Zr₃Rh₄P₄ (space group Immm) by r²SCAN -> first-neighbor distance r(Rh–P) 2.30 Å, first-neighbor distance r(Zr–P) 2.75 Å
Ti₃PdAl₂C (space group Fd-3m) by r²SCAN -> first-neighbor distance r(Ti–C) 2.16 Å, first-neighbor distance r(Pd–Al) 2.52 Å
CaPd₆Zn₅ (space group Cmmm) by r²SCAN -> first-neighbor distance r(Pd–Zn) 2.60 Å, first-neighbor distance r(Ca–Pd) 2.81 Å
SnSbO₄ (space group I4₁md) by r²SCAN -> first-neighbor distance r(Sb–O) 2.09 Å, first-neighbor distance r(Sn–O) 2.09 Å
Ca₂LuRuO₆ (space group C2/m) by r²SCAN -> first-neighbor distance r(Ru–O) 1.95 Å, first-neighbor distance r(Lu–O) 2.16 Å, first-neighbor distance r(Ca–O) 2.34 Å
LiBiBO₃ (space group P-1) by r²SCAN -> first-neighbor distance r(B–O) 1.37 Å, first-neighbor distance r(Li–O) 1.87 Å, first-neighbor distance r(Bi–O) 2.23 Å
Ca₄GaP (space group P4/mmm) by r²SCAN -> first-neighbor distance r(Ca–Ga) 3.07 Å, first-neighbor distance r(Ca–P) 3.08 Å
C₈H₁₂CuN₆O₆S₂ (space group P2₁/c) by r2SCAN+rVV10 -> first-neighbor distance r(C–H) 1.09 Å, first-neighbor distance r(O–N) 1.22 Å, first-neighbor distance r(C–N) 1.30 Å, first-neighbor distance r(C–S) 1.71 Å, first-neighbor distance r(Cu–N) 1.96 Å
LaSc₂O₂N (space group P-3m1) by r²SCAN -> first-neighbor distance r(Sc–O) 2.19 Å, first-neighbor distance r(Sc–N) 2.26 Å, first-neighbor distance r(La–O) 2.63 Å
Ti₆PtBi₂ (space group P-62m) by r²SCAN -> first-neighbor distance r(Ti–Pt) 2.55 Å, first-neighbor distance r(Ti–Bi) 2.87 Å
Sr₂CuO₂ICl (space group I4mm) by r2SCAN+rVV10 -> first-neighbor distance r(Cu–O) 1.99 Å, first-neighbor distance r(Sr–O) 2.56 Å, first-neighbor distance r(Cu–Cl) 2.80 Å, first-neighbor distance r(Sr–I) 3.35 Å
Ba₂AgAlS₄ (space group P2₁/c) by r2SCAN+rVV10 -> first-neighbor distance r(Al–S) 2.23 Å, first-neighbor distance r(Ag–S) 2.51 Å, first-neighbor distance r(Ba–S) 3.13 Å